1. cuprite copper(I) oxide: rigid-ion Morse (force field) unit-cell volume (Z = 2) 77.88 Å³, volume per atom 12.98 Å³
2. inverse spinel cobalt gallate (space group No. 74): BEEF-vdW conventional cell volume (28 atoms) 301.0 Å³
3. Mn6IrFeN2 (space group Fm-3m): PBE volume of the conventional unit cell (Z = 4) 418.4 Å³
4. hexagonal CaZrIr6Si4 (space group No. 191): PET-OMAD-S (machine-learned potential) volume of the unit cell 188.4 Å³, number of formula units Z 1, volume per atom 15.70 Å³
5. cubic Sc3ZrN3 (space group No. 217): r2SCAN unit cell volume 747.0 Å³, number of atoms in the cell 56
6. Fe2CoPb (space group F-43m): revTPSS conventional cell volume (16 atoms) 216.3 Å³
7. tetragonal Hf5Ag (space group No. 123): HISS unit cell volume 131.7 Å³, number of formula units Z 1
8. orthorhombic ScPd2Sb (space group No. 59): r2SCAN cell volume 141.5 Å³, number of formula units Z 2